Simulation summary

crystal  space group  theory  result
tetragonal Lu5FeAg4  No. 123  PBEsol  unit-cell volume 205.2 Å³; number of atoms in the cell 10; volume per atom 20.52 Å³
tetragonal Li2CuVS4  No. 111  LAK  unit cell volume 189.9 Å³; number of formula units Z 1
orthorhombic U2Ir2Ge3Sb  No. 71  PBE  unit cell volume 645.1 Å³; number of atoms in the cell 32
trigonal Tl6OSe2  No. 164  r²SCAN  unit cell volume 254.7 Å³; number of formula units Z 1; volume per atom 28.29 Å³
orthorhombic InAl2N3  No. 36  HSE06  conventional cell volume (Z = 4) 283.2 Å³
trigonal Na2BaMgP2O8  No. 147  PBE  volume of the conventional unit cell 175.4 Å³; number of formula units Z 1; volume per atom 12.53 Å³
W5Mo  P4/mmm  r2SCAN+SOC  volume of the unit cell (6 atoms) 95.21 Å³
orthorhombic Sn  No. 65  r2SCAN+rVV10  cell volume 110.8 Å³; number of atoms in the cell 4
Pb4Sn2Se5Te  P3m1  PBEsol  volume of the conventional unit cell 341.5 Å³; number of atoms in the cell 12
rhombohedral BiIrF6  No. 148  r²SCAN  unit cell volume (hexagonal axes) 281.5 Å³; number of atoms in the cell 24; volume per atom 11.73 Å³
rhombohedral Eu4SeTe3  No. 166  r²SCAN  conventional cell volume (hexagonal axes) 805.1 Å³; number of atoms in the cell 24
cubic Zr4C3N  No. 221  LDA  unit cell volume 98.56 Å³; number of atoms in the cell 8